Computed values

With WC, we obtain for ordered Hf0.5Zr0.5O2 (I4_1/a) (remark: doubtful: it includes the strain energy of another functional's geometry) an E_mix (ref. HfO2 and ZrO2, both P42/nmc) of 0.556 meV per atom.